## tetragonal Zr8Nb (space group I4/mmm, no. 139)
PBEsol results
conventional cell volume (18 atoms): 384.9 Å³

## triclinic C10H34N4Li2O22P4 (space group P-1, no. 2)
HSE06+D3 results
conventional cell volume (Z = 1): 638.6 Å³

## simple cubic As
LDA results
conventional cell volume: 19.21 Å³
number of atoms in the cell: 1

## triclinic Na2AgTlBr3Cl3 (space group P1, no. 1)
LDA results
conventional cell volume: 252.9 Å³
number of atoms in the cell: 10

## wurtzite InN
PBEsol+D3(BJ) results
conventional cell volume: 62.14 Å³
number of atoms in the cell: 4
volume per atom: 15.54 Å³

## triclinic CaGa2WTe6 (space group P-1, no. 2)
r²SCAN results
conventional cell volume (Z = 8): 2606 Å³
volume per atom: 32.58 Å³

## pyrochlore Lu2Pt2O7
HSE06 results
conventional cell volume (88 atoms): 1019 Å³

## tetragonal LiCuSn2 (space group P4/mmm, no. 123)
PBEsol results
conventional cell volume: 77.28 Å³
number of formula units Z: 1
volume per atom: 19.32 Å³

## tetragonal Hf4PbSiAs6 (space group I-42m, no. 121)
HSE06 results
conventional cell volume: 465.2 Å³
number of formula units Z: 2

## cubic Ni2GeO4 (space group Fd-3m, no. 227)
HSE06 results
conventional cell volume (Z = 8): 557.2 Å³

## triclinic C14H6BiClN2O4 (space group P-1, no. 2)
r²SCAN+rVV10 results
conventional cell volume (Z = 2): 621.6 Å³

## orthorhombic Sr8PbCu7F32 (space group Immm, no. 71)
r²SCAN+U results
conventional cell volume (96 atoms): 1398 Å³